KNaNb<sub>2</sub>S<sub>6</sub> [Cm, monoclinic]; r2SCAN; unit cell volume (20 atoms) 466.1 Å³
AuPd2Te6 [P-31m, no. 162]; PET-OMAD-S (machine-learned potential); volume of the unit cell (9 atoms) 218.6 Å³